Calculated properties

compound & symmetry & case & functional & remark & result \\
\hline
Fm-3m ZrN(100) on P4/nmm SnO(001) & - & - & r²SCAN+rVV10 & - & shortest nearest-neighbour distance across the interface 3.29 Å; dipole potential step across the interface -1.53 eV \\
IrMn$_{2}$O$_{6}$ & P4$_{2}$/mnm & - & r²SCAN+U & - & ρ$_{calc}$ 7.36 g/cc; D(E$_{F}$) 0.15 per eV per atom \\
amorphous Nb$_{0.55}$Ti$_{0.3}$Ta$_{0.15}$O$_{2.35}$ & - & - & r²SCAN+rVV10 & a learned potential made the glass & volumetric mass density 4.807 g/cc; elastic modulus 88.525 GPa; average number of nearest neighbors per cation 5.589; average bond length d$_{avg}$ 1.945 Å; formation energy -2.987 eV/atom \\
AlLa$_{3}$MnS$_{7}$ & P6$_{3}$ & (10-10) surface plane, terminated by half a layer of Mn over S, from the bulk band edges & r2SCAN & - & conduction band minimum below the vacuum level 2.73 eV \\